Simulation summary

Crystal; Symmetry; Functional; Result; lab value
FeF3; P6/mmm; r2SCAN+U; Curie Weiss temperature -617 K; Curie-Weiss temperature -600 K (hexagonal tungsten bronze, approximate value)
Zr3Au4Zn4; Immm; DFT-r2SCAN; "colour CIELAB (L*) 82; colour CIELAB (a*) -1; colour CIELAB (b*) 3; colour CIELAB (C*) 3"; -
K2La2PaSe6; C2/m; r2SCAN+rVV10; "energy above hull 45 meV/atom; cohesive energy 4.98 eV/atom; density 4.74 g/cm³; formation energy with spin-orbit coupling -1.946 eV/atom"; -
NbNiRuPt; Pmmm; DFT-r2SCAN; "sizes of spin moments (with spin-orbit coupling, Ni) 0.50 μB; sizes of spin moments (with spin-orbit coupling, Ru) 0.28 μB; net spin moment (with spin-orbit coupling) 0.70 μB per formula unit"; -